Simulation summary

With r2SCAN+rVV10, we obtain for amorphous germanium-antimony-selenium-sulfur (10 at.% Ge, 28 at.% Sb, 42 at.% Se and 20 at.% S) (remark: a learned potential made the glass) a vibrational entropy at 300 K of 4.91 k_B per atom and a zero-point energy of 27.7 meV/atom.
With PBEsol+DMFT, we obtain for W4Mo [C2/m] an electronic heat capacity coefficient γ of 5.555 mJ/(mol K²).
Calculations on Cu2Ni [No. 63] with PBEsol+DMFT yield an electronic heat capacity coefficient γ of 4.716 mJ/(mol K²).
Calculations on Ta2Nb2CN2 [No. 44] with PBEsol+DMFT yield an electronic heat capacity coefficient γ of 7.707 mJ/(mol K²).
With DFT-r2SCAN, we obtain for Al3Pt4Ca2Si [No. 115] an energy above hull of 32 meV/atom, a cohesive energy of 5.30 eV/atom, a states at Fermi level of 0.45 per eV per atom, an unenhanced Sommerfeld coefficient of 10.6 mJ/(mol K²), a density of 8.86 g/cm³ and a formation energy with spin-orbit coupling of -1.051 eV/atom.
Calculations on ZnHg3Rb2F12 [No. 166] with DFT-r2SCAN yield an energy above hull of 64 meV/atom, a cohesive energy of 2.75 eV/atom, a states at Fermi level of 0.26 per eV per atom, an unenhanced Sommerfeld coefficient of 11.0 mJ/(mol K²), a density of 5.16 g/cm³ and a formation energy with spin-orbit coupling of -1.920 eV/atom.
Calculations on Al2Co3Ti2 [No. 160] with PBEsol+DMFT yield an electronic heat capacity coefficient γ of 40.866 mJ/(mol K²).
Calculations on AgPt2Mo [No. 123] with DFT-r2SCAN yield an energy above hull of 48 meV/atom, a cohesive energy of 5.21 eV/atom, a states at Fermi level of 0.56 per eV per atom, an unenhanced Sommerfeld coefficient of 5.28 mJ/(mol K²), a density of 15.73 g/cm³ and a formation energy with spin-orbit coupling of -0.231 eV/atom.
Calculations on rock-salt ZrN [Fm-3m] with r2SCAN with the coupling to phonons yield a Sommerfeld coefficient γ in r2SCAN, with any correction for spin-orbit coupling of 2.82 mJ/(mol K²). Experimentally, it has a Sommerfeld coefficient of 2.66 mJ/(mol K²) (nearly stoichiometric composition).
With DFT-r2SCAN, we obtain for Sn2Rh2Ba2N [No. 12] an energy above hull of 27 meV/atom, a cohesive energy of 4.41 eV/atom, a states at Fermi level of 0.57 per eV per atom, an unenhanced Sommerfeld coefficient of 9.45 mJ/(mol K²), a density of 6.77 g/cm³ and a formation energy with spin-orbit coupling of -0.654 eV/atom.
Calculations on Ni2GdP2 [No. 139] (uniaxially strained by +1.6% along [100], zero transverse strain) with PBEsol+DMFT yield an electronic heat capacity coefficient γ of 4.450 mJ/(mol K²).
Calculations on Sn3Zr5 [No. 193] with DFT-r2SCAN yield an isochoric heat capacity (50 K) of 63.2 J/(mol K), an isochoric heat capacity (100 K) of 136.8 J/(mol K), an isochoric heat capacity (200 K) of 180.0 J/(mol K), an isochoric heat capacity (298 K) of 190.4 J/(mol K), an isochoric heat capacity (600 K) of 196.8 J/(mol K) and an isochoric heat capacity (1000 K) of 198.4 J/(mol K).